Computed values

Calculations on CoBr3 in C2/m with rev-vdW-DF2 yield a cell volume V (16 atoms) of 383.7 Å³.

With DFT-r2SCAN, we obtain for θ-Fe4Al13 in C2/m a cell volume V (102 atoms) of 1435 Å³.

Calculations on Sn3PbTe4 in Pm-3m with TM yield a cell volume V (8 atoms) of 253.7 Å³.

With r²SCAN+rVV10, we obtain for CuHg2AlS4 in I-42m a cell volume V (Z = 2) of 345.1 Å³ and a volume per atom of 21.57 Å³.